r2SCAN gives UNi$_{6}$Ge$_{6}$ (space group No. 191) (remark: another spin order may be lower) a total magnetization of 2.96 μB per formula unit.
r2SCAN predicts that ZnInAlS$_{3}$ (space group No. 160) has a total spin moment of 0.00 μB/formula unit.
HSEsol predicts that Cs2TaNBr4 (space group P4mm) has a magnetic moment of 0.00 μB per formula unit.
r2SCAN predicts that MnNi$_{5}$Ag$_{6}$ (space group No. 71) (remark: another spin order may be lower) has a total magnetic moment per formula unit of 6.31 μB.